Calculated properties

Calculations on Fe3Mn2V4 in P-3m1, trigonal with DFT-r2SCAN yield a saturation magnetization of 0.50 T and a spin polarisation at the Fermi level of 34 %. Calculations on the Co6HfSi6(10-11) surface in P6/mmm, hexagonal (t_film = 3.7 Å) with DFT-r2SCAN yield a work function Φ of 4.82 eV. With DFT-HSE06, we obtain for TiHfMg2N4 in P2/m, monoclinic a heat of formation of -1.53 eV atom⁻¹. With DFT-r2SCAN, we obtain for Ni5GeP2 in Immm, orthorhombic a number of 3p electrons per phosphorus atom in filled states of 3.7 and a P 3p-band center vs. EF (occupied states) of -5.36 eV.